| Crystal | Space group | Method | Result |
|---|---|---|---|
| CoZnOS | P3m1 | PBEsol | unit-cell volume (4 atoms) 58.43 Å³ |
| CsCl-type NiAl | - | PBE | unit-cell volume (Z = 1) 24.23 Å³ |
| KBiF4 | P21 | r²SCAN | unit-cell volume 187.0 Å³; number of atoms in the cell 12 |
| orthorhombic SrMg2Ag | Cmcm | BEEF-vdW | unit-cell volume 444.0 Å³; number of formula units Z 4; volume per atom 27.75 Å³ |
| hexagonal Ru5Ni | P-6m2 | PET-OMat-S (machine-learned potential) | unit-cell volume (Z = 1) 80.24 Å³; volume per atom 13.37 Å³ |
| tetragonal GeSb2S4 | I-4m2 | PBE | unit-cell volume 329.4 Å³; number of formula units Z 2; volume per atom 23.53 Å³ |
| orthorhombic BaMgSi | Pnma | r²SCAN | unit-cell volume (Z = 4) 334.8 Å³; volume per atom 27.90 Å³ |
| tetragonal WNi4Al3 | I4/mmm | r²SCAN | unit-cell volume (16 atoms) 197.1 Å³ |
| CsTa(BO3)2 | R-3m | r²SCAN | unit-cell volume (hexagonal axes, Z = 3) 556.8 Å³; volume per atom 18.56 Å³ |
| monoclinic Hf2CN | C2/m | PBE | unit-cell volume 292.3 Å³; number of formula units Z 6; volume per atom 12.18 Å³ |
| orthorhombic V4MnNi10 | Immm | r²SCAN | unit-cell volume 333.9 Å³; number of formula units Z 2; volume per atom 11.13 Å³ |
| Y3PtAl3Si2 | P-62m | r²SCAN | unit-cell volume 174.0 Å³; number of atoms in the cell 9; volume per atom 19.34 Å³ |
| cubic V6SnSi | Pm-3 | PBE | unit-cell volume 113.1 Å³; number of formula units Z 1; volume per atom 14.14 Å³ |
| ZrSi2 | Cmmm | r²SCAN | unit-cell volume 203.5 Å³; number of atoms in the cell 12; volume per atom 16.96 Å³ |
| LaYO3 | P63/mmc | r2SCAN+rVV10 | unit-cell volume 165.7 Å³; number of formula units Z 2 |
| triclinic Hg2Zn5Cd3S2Te8 | P1 | r²SCAN | unit-cell volume 591.0 Å³; number of formula units Z 1 |
| MnTaN | P4/nmm | r²SCAN | unit-cell volume (6 atoms) 69.42 Å³ |
| monoclinic Ba2Sr6Ca | C2/m | MACE-MPA-0 (machine-learned potential) | unit-cell volume 991.7 Å³; number of atoms in the cell 18 |
| B19 TiPd | - | LDA | unit-cell volume (Z = 2) 58.64 Å³ |
| WPO4N | Pmc21 | r²SCAN | unit-cell volume (Z = 2) 184.2 Å³ |
| HfSnPt2S8 | P2/m | r2SCAN+rVV10 | unit-cell volume 250.2 Å³; number of formula units Z 1 |
| orthorhombic Ti2In | Cmcm | HSEsol | unit-cell volume 213.0 Å³; number of atoms in the cell 12 |
| Tl4H4Te2O10·10H2O | P-1 | r2SCAN+rVV10 | unit-cell volume 508.5 Å³; number of formula units Z 1 |
| orthorhombic Sc8RuBi2 | Immm | r²SCAN | unit-cell volume 502.7 Å³; number of atoms in the cell 22 |